Computed values

Ta5Mo3 in P2/m was studied in r2SCAN, where its N(EF) with SOC equals 0.76 per eV per atom.
Within r2SCAN, ScMgAuSn in Pmmm is found to have a N(EF) with SOC of 0.38 per eV per atom.
Hf2FeAg in P4/mmm was studied in r2SCAN, where its N(EF) with SOC equals 0.69 per eV per atom.
Within r2SCAN, La2MgSn9 in P4/mmm is found to have a N(EF) with SOC of 0.53 per eV per atom.
Sn3Te4 in C2/m was studied in r2SCAN+rVV10, where its N(EF) with SOC equals 0.45 per eV per atom.
Within r2SCAN, ZrTaCr in Imma is found to have a N(EF) with SOC of 1.04 per eV per atom and an atomisation energy per atom including spin-orbit effects of 5.46 eV atom⁻¹.
Within r2SCAN, TlHg2CdF8 in Pmmm is found to have a N(EF) with SOC of 0.09 per eV per atom.
PtGe13Si17P in P1 was studied in r2SCAN, where its N(EF) with SOC equals 0.15 per eV per atom.
Within r2SCAN+rVV10, PaHf2Se6 in C2/m is found to have a N(EF) with SOC of 0.36 per eV per atom.
Ag2TeS in Cmc21 was studied in r2SCAN+rVV10, where its N(EF) with SOC equals 0.10 per eV per atom.
Within r2SCAN, BaAu5Si2 in Pnma is found to have a N(EF) with SOC of 0.28 per eV per atom.
Within r2SCAN, V2CrIr5 in Pbam is found to have a N(EF) with SOC of 0.44 per eV per atom and an atomisation energy per atom including spin-orbit effects of 6.06 eV atom⁻¹.
YSn3Se6 in P21/m was studied in r2SCAN+rVV10, where its N(EF) with SOC equals 0.28 per eV per atom.
Hf15Zr in P-6m2 was studied in r2SCAN, where its N(EF) with SOC equals 0.65 per eV per atom and its atomisation energy per atom including spin-orbit effects equals 5.99 eV atom⁻¹.
Within r2SCAN, Sm5Pt2O12 in C2/m (remark: 4f levels left out) is found to have a N(EF) with SOC of 0.39 per eV per atom.
La2Rh3Ir3B4 in P2/m was studied in r2SCAN, where its N(EF) with SOC equals 0.40 per eV per atom and its atomisation energy per atom including spin-orbit effects equals 6.33 eV atom⁻¹.